Simulation summary

Task: estimate the HSE result for Cu3Zn(OH)6Cl2 (R-3m).
Answer: electronic permittivity 3.22, refractive index 1.79, birefringence 0.023, reflectance below the gap 0.081 and electronic polarisability 19.2 Å³ per formula unit

Task: estimate the r²SCAN result for Zr2MgN (R3m).
Answer: bulk modulus 104 GPa